Computed values

According to DFT (r2SCAN), Zr3Mo4 intermetallic (I4/mmm, #139) has an ε′(633 nm) of 0.24 and an ε2 at 633 nm of 34. At the DFT (r2SCAN) level, Ba2Rh3IrSn4 intermetallic (P-4m2, #115) shows an ε′(633 nm) of -2.4 and an ε2 at 633 nm of 14. According to DFT (r2SCAN), Li2Ca intermetallic (Fd-3m, #227) has an ε′(633 nm) of -9.4 and an ε2 at 633 nm of 1.9. At the DFT (r2SCAN) level, Mg4Ir2InGe (P-6m2) shows an ε′(633 nm) of -3.5 and an ε2 at 633 nm of 16. At the DFT (r2SCAN) level, the palladium gold germanide Pd7AuGe2 (I4/mmm, #139) shows an ε′(633 nm) of -6.0 and an ε2 at 633 nm of 14. At the DFT (r2SCAN) level, Y2CoAuAl4 (Amm2) shows an ε′(633 nm) of 0.57 and an ε2 at 633 nm of 24. According to DFT (r2SCAN), the manganese cobalt nitride MnCo3N (Pm-3m, #221) has an ε′(633 nm) of 12 and an ε2 at 633 nm of 17. At the DFT (r2SCAN) level, SrAu6Al3 intermetallic (P1, #1) shows an ε′(633 nm) of -11 and an ε2 at 633 nm of 19. At the DFT (r2SCAN) level, Sc6PTe3Se2 (C2/m) shows an ε′(633 nm) of 1.1 and an ε2 at 633 nm of 7.0. According to DFT (r2SCAN), dizirconium silicide (I4/mcm, #140) has an ε′(633 nm) of 1.9 and an ε2 at 633 nm of 20. According to DFT (r2SCAN), the calcium palladium gold silicide Ca2Pd3AuSi4 (P-4m2, #115) has an ε′(633 nm) of -8.7 and an ε2 at 633 nm of 12. According to DFT (r2SCAN), CaNiZn (P63/mmc) has an ε′(633 nm) of -6.1 and an ε2 at 633 nm of 16. According to DFT (r2SCAN), MgMoNi6 intermetallic (P4/mmm, #123) has an ε′(633 nm) of -7.9 and an ε2 at 633 nm of 42. According to DFT (r2SCAN), YPd2Sn intermetallic (P63/mmc, #194) has an ε′(633 nm) of -5.5 and an ε2 at 633 nm of 5.5. According to DFT (r2SCAN), MgZr2In2 (P4/mbm) has an ε′(633 nm) of -1.2 and an ε2 at 633 nm of 16. According to r²SCAN+rVV10, NaCl-type thorium monoantimonide has an ε′(633 nm) of 6.2 and an ε2 at 633 nm of 4.6. At the DFT (r2SCAN) level, SrAg2Au3 intermetallic (P6/mmm, #191) shows an ε′(633 nm) of -13 and an ε2 at 633 nm of 7.4. According to DFT (r2SCAN), CoBe (Pm-3m) has an ε′(633 nm) of -0.46 and an ε2 at 633 nm of 17. At the DFT (r2SCAN) level, the scandium tin silicide Sc6Sn2Si (P-62m, #189) shows an ε′(633 nm) of 4.7 and an ε2 at 633 nm of 19. According to DFT (r2SCAN), Ag2Zn4Ga5 intermetallic (C2/m, #12) has an ε′(633 nm) of -31 and an ε2 at 633 nm of 32. At the DFT (r2SCAN) level, dysprosium nickel borocarbide (I4/mmm, #139) shows an ε′(633 nm) of 2.4 and an ε2 at 633 nm of 18. At the DFT (r2SCAN) level, the lanthanum platinum silicide LaPtSi3 (I4mm, #107) shows an ε′(633 nm) of 6.0 and an ε2 at 633 nm of 22. At the DFT (r2SCAN) level, ScNbZn17 intermetallic (R3m, #160) shows an ε′(633 nm) of 6.7 and an ε2 at 633 nm of 29. According to DFT (r2SCAN), Sr2Pd12P7 (P-3) has an ε′(633 nm) of -5.6 and an ε2 at 633 nm of 16. At the DFT (r2SCAN) level, Ta2ZnAl intermetallic (Amm2, #38) shows an ε′(633 nm) of 6.0 and an ε2 at 633 nm of 20. At the DFT (r2SCAN) level, VRh3Zn2 intermetallic (Cmmm, #65) shows an ε′(633 nm) of 14 and an ε2 at 633 nm of 34. According to DFT (r2SCAN), La3CoZn (C2/m) has an ε′(633 nm) of -3.0 and an ε2 at 633 nm of 23. According to DFT (r2SCAN), the yttrium aluminum silicide Y3AlSi3 (Cmcm, #63) has an ε′(633 nm) of 3.9 and an ε2 at 633 nm of 19. At the DFT (r2SCAN) level, Mg4PdPt5 (Pmmm) shows an ε′(633 nm) of -6.8 and an ε2 at 633 nm of 18. At the DFT (r2SCAN) level, CrNiIr6 intermetallic (P4/mmm, #123) shows an ε′(633 nm) of -13 and an ε2 at 633 nm of 39. At the DFT (r2SCAN) level, the iridium gallium silicide Ir5Ga2Si (Pbam, #55) shows an ε′(633 nm) of 9.0 and an ε2 at 633 nm of 31. According to DFT (r2SCAN), Ba5Ga2Al3Sn intermetallic (P-6m2, #187) has an ε′(633 nm) of 2.6 and an ε2 at 633 nm of 19.